When tetragonal LaRh2PtB (space group P4/mmm) is calculated with PBEsol+U, the cell volume V is 77.44 Å³ and the number of formula units Z is 1.
We ran DFT (PBEsol) on PtO (space group P42/mmc) and found that its conventional cell volume (Z = 2) is 50.84 Å³.
When tetragonal KSr2BiTe4 (space group P4/mmm) is calculated with r2SCAN meta-GGA, the conventional cell volume is 292.8 Å³, the number of formula units Z is 1 and the volume per atom is 36.60 Å³.
When cubic zinc telluride is calculated with r2SCAN meta-GGA, the volume of the conventional unit cell (Z = 4) is 228.7 Å³ and the volume per atom is 28.59 Å³.
We ran DFT (PBE) on trigonal MoVC2 (space group P-3m1) and found that its cell volume is 40.05 Å³ and its number of atoms in the cell is 4.
We ran r2SCAN+rVV10 on BaSn2Te3 (space group Pmc21) and found that its unit-cell volume is 423.7 Å³ and its number of atoms in the cell is 12.
When CdLa2 (space group Cmcm) is calculated with HSEsol, the cell volume (12 atoms) is 385.6 Å³ and the volume per atom is 32.13 Å³.
We ran r2SCAN+U on triclinic Ba2CaYCo8O14 (space group P1) and found that its cell volume V is 354.6 Å³ and its number of atoms in the cell is 26.
When NbCr3Al2C2 (space group P3m1) is calculated with HSE06 hybrid DFT, the volume of the conventional unit cell is 92.86 Å³ and the number of atoms in the cell is 8.
When hexagonal Hf4AlC2Se (space group P-6m2) is calculated with DFT (PBEsol), the volume of the unit cell (8 atoms) is 127.0 Å³.
We ran r2SCAN meta-GGA on SmNiZn2 (space group Cmcm) and found that its conventional cell volume (Z = 4) is 275.5 Å³.
When rhombohedral PtZr8P4Se8 (space group R-3m) is calculated with r2SCAN meta-GGA, the unit cell volume (hexagonal axes, 63 atoms) is 1351 Å³.
When NiCo2Sn2 (space group P3m1) is calculated with r2SCAN+rVV10, the cell volume V (Z = 1) is 75.01 Å³ and the volume per atom is 15.00 Å³.
When tetragonal Nb4Rh (space group I4/m) is calculated with DFT-LDA, the unit cell volume is 165.9 Å³ and the number of formula units Z is 2.
We ran BEEF-vdW on tetragonal V2MoWO10 (space group P-4) (remark: doubtful) and found that its unit cell volume is 215.2 Å³ and its number of atoms in the cell is 14.
We ran DFT (PBEsol) on tetragonal SnPb9Si2 (space group P-4m2) and found that its cell volume is 439.3 Å³ and its number of atoms in the cell is 12.